r2SCAN gives Ho₆Co₂Al (space group #71) a Ho-5d N(EF) per eV per Ho atom of 0.60, a Co-3d N(EF) per eV per Co atom of 0.46 and an Al-3p N(EF) per eV per Al atom of 0.29.
r2SCAN gives YCoRuB₂ (space group #119) an Y-4d N(EF) per eV per Y atom of 0.21, a Co-3d N(EF) per eV per Co atom of 0.33, a Ru-4d N(EF) per eV per Ru atom of 0.21 and a B-2p N(EF) per eV per B atom of 0.098.
r2SCAN predicts that TbMgNi (space group #63) has a Tb-5d N(EF) per eV per Tb atom of 0.81 and a Ni-3d N(EF) per eV per Ni atom of 0.47.
r2SCAN gives MnSi (space group P21/c) a Mn-3d N(EF) per eV per Mn atom of 0.73 and a Si-3p N(EF) per eV per Si atom of 0.10.
r2SCAN gives Mg₆PdCu₂ (space group #71) a Pd-4d N(EF) per eV per Pd atom of 0.15 and a Cu-3d N(EF) per eV per Cu atom of 0.060.
r2SCAN predicts that Ti₅IrZn₂ (space group #139) has a Ti-3d N(EF) per eV per Ti atom of 0.82, an Ir-5d N(EF) per eV per Ir atom of 0.11 and a Zn-3d N(EF) per eV per Zn atom of 0.016.
r2SCAN predicts that Heusler LiRhGa₂ has a Rh-4d N(EF) per eV per Rh atom of 0.50, a Ga-4s N(EF) per eV per Ga atom of 0.055 and a Ga-4p N(EF) per eV per Ga atom of 0.34.
r2SCAN predicts that ordered Zr₀.₈Ti₀.₂In (space group #123) has a Zr-4d N(EF) per eV per Zr atom of 0.85, a Ti-3d N(EF) per eV per Ti atom of 0.82, an In-5s N(EF) per eV per In atom of 0.020 and an In-5p N(EF) per eV per In atom of 0.16.
r2SCAN gives TaIrZn (space group #63) a Ta-5d N(EF) per eV per Ta atom of 0.63, an Ir-5d N(EF) per eV per Ir atom of 0.29 and a Zn-3d N(EF) per eV per Zn atom of 0.010.
r2SCAN predicts that La₆YMg₅ (space group #65) has a La-5d N(EF) per eV per La atom of 1.45, a La-4f N(EF) per eV per La atom of 0.12 and an Y-4d N(EF) per eV per Y atom of 1.02.
r2SCAN gives Y₄FeBi (space group #15) an Y-4d N(EF) per eV per Y atom of 0.48, a Fe-3d N(EF) per eV per Fe atom of 0.39, a Bi-6s N(EF) per eV per Bi atom of 0.011 and a Bi-6p N(EF) per eV per Bi atom of 0.082.
r2SCAN predicts that Mn₂CuGa₄ (space group #139) has a Mn-3d N(EF) per eV per Mn atom of 0.51, a Cu-3d N(EF) per eV per Cu atom of 0.067, a Ga-4s N(EF) per eV per Ga atom of 0.050 and a Ga-4p N(EF) per eV per Ga atom of 0.21.
r2SCAN gives Zr2FeAs (space group P21/m) a Zr-4d N(EF) per eV per Zr atom of 0.60, a Fe-3d N(EF) per eV per Fe atom of 0.56, an As-4s N(EF) per eV per As atom of 0.013 and an As-4p N(EF) per eV per As atom of 0.10.
r2SCAN predicts that PtInTeO₆ (space group #102) has a Pt-5d N(EF) per eV per Pt atom of 0.32, an In-5s N(EF) per eV per In atom of 0.026, an In-5p N(EF) per eV per In atom of 0.030, a Te-5s N(EF) per eV per Te atom of 0.26, a Te-5p N(EF) per eV per Te atom of 0.026 and an O-2p N(EF) per eV per O atom of 0.11.
r2SCAN predicts that Ca₂Pt₄AgGe₃ (space group #115) has a Ca-3d N(EF) per eV per Ca atom of 0.29, a Pt-5d N(EF) per eV per Pt atom of 0.45, an Ag-4d N(EF) per eV per Ag atom of 0.072, a Ge-4s N(EF) per eV per Ge atom of 0.047 and a Ge-4p N(EF) per eV per Ge atom of 0.55.
r2SCAN predicts that Pt₂InSb (space group #187) has a Pt-5d N(EF) per eV per Pt atom of 0.25, an In-5s N(EF) per eV per In atom of 0.060, an In-5p N(EF) per eV per In atom of 0.23, a Sb-5s N(EF) per eV per Sb atom of 0.062 and a Sb-5p N(EF) per eV per Sb atom of 0.48.
r2SCAN predicts that Mg5AgSn4 (space group P4/mmm) has an Ag-4d N(EF) per eV per Ag atom of 0.035, a Sn-5s N(EF) per eV per Sn atom of 0.065 and a Sn-5p N(EF) per eV per Sn atom of 0.42.
r2SCAN gives Rh₄SiB (space group #15) a Rh-4d N(EF) per eV per Rh atom of 0.73, a Si-3p N(EF) per eV per Si atom of 0.079 and a B-2p N(EF) per eV per B atom of 0.081.
r2SCAN gives Ba2SrMgIn2 (space group Pmc21) a Ba-5d N(EF) per eV per Ba atom of 1.05, a Sr-4d N(EF) per eV per Sr atom of 0.80, an In-5s N(EF) per eV per In atom of 0.042 and an In-5p N(EF) per eV per In atom of 1.43.
r2SCAN gives BaIr₂Sn₂ (space group #129) a Ba-5d N(EF) per eV per Ba atom of 0.45, an Ir-5d N(EF) per eV per Ir atom of 0.50, a Sn-5s N(EF) per eV per Sn atom of 0.057 and a Sn-5p N(EF) per eV per Sn atom of 0.43.
r2SCAN predicts that Ca2Pt3Ga4Si (space group P-4m2) has a Ca-3d N(EF) per eV per Ca atom of 0.32, a Pt-5d N(EF) per eV per Pt atom of 0.25, a Ga-4s N(EF) per eV per Ga atom of 0.059, a Ga-4p N(EF) per eV per Ga atom of 0.38 and a Si-3p N(EF) per eV per Si atom of 0.22.
r2SCAN gives Ca₅AgSn₄ (space group #123) a Ca-3d N(EF) per eV per Ca atom of 0.25, an Ag-4d N(EF) per eV per Ag atom of 0.018, a Sn-5s N(EF) per eV per Sn atom of 0.054 and a Sn-5p N(EF) per eV per Sn atom of 0.39.
r2SCAN gives CaPd6Bi4 (space group P-6m2) a Ca-3d N(EF) per eV per Ca atom of 0.32, a Pd-4d N(EF) per eV per Pd atom of 0.28, a Bi-6s N(EF) per eV per Bi atom of 0.062 and a Bi-6p N(EF) per eV per Bi atom of 0.50.
r2SCAN gives FePd₈ (space group #139) a Fe-3d N(EF) per eV per Fe atom of 0.31 and a Pd-4d N(EF) per eV per Pd atom of 0.72.
r2SCAN gives Sr₂PdAg₃Zn₄ (space group #115) a Sr-4d N(EF) per eV per Sr atom of 0.63, a Pd-4d N(EF) per eV per Pd atom of 0.19, an Ag-4d N(EF) per eV per Ag atom of 0.039 and a Zn-3d N(EF) per eV per Zn atom of 0.005.
r2SCAN gives Mg3Zn7Al2 (space group R-3m) a Zn-3d N(EF) per eV per Zn atom of 0.008 and an Al-3p N(EF) per eV per Al atom of 0.24.
r2SCAN gives ScPdAs (space group #186) a Sc-3d N(EF) per eV per Sc atom of 0.052, a Pd-4d N(EF) per eV per Pd atom of 0.010, an As-4s N(EF) per eV per As atom of 0.001 and an As-4p N(EF) per eV per As atom of 0.018.
r2SCAN gives YRu2Al2B (space group P4/mmm) an Y-4d N(EF) per eV per Y atom of 0.64, a Ru-4d N(EF) per eV per Ru atom of 0.45, an Al-3p N(EF) per eV per Al atom of 0.25 and a B-2p N(EF) per eV per B atom of 0.12.
r2SCAN gives γ-Nb4N3 (space group I4/mmm) a Nb-4d N(EF) per eV per Nb atom of 0.52 and a N-2p N(EF) per eV per N atom of 0.092.
r2SCAN+rVV10 predicts that Ba₂AgPuS₅ (space group #36) has an Ag-4d N(EF) per eV per Ag atom of 0.56, a Ba-5d N(EF) per eV per Ba atom of 0.055, a Pu-6d N(EF) per eV per Pu atom of 0.093, a Pu-5f N(EF) per eV per Pu atom of 1.05 and a S-3p N(EF) per eV per S atom of 0.55.
r2SCAN gives BaAuZn₁₁ (space group #12) a Ba-5d N(EF) per eV per Ba atom of 0.96, an Au-5d N(EF) per eV per Au atom of 0.079 and a Zn-3d N(EF) per eV per Zn atom of 0.007.
r2SCAN gives NiAuF (space group Pmn21) a Ni-3d N(EF) per eV per Ni atom of 0.43, an Au-5d N(EF) per eV per Au atom of 0.086 and a F-2p N(EF) per eV per F atom of 0.030.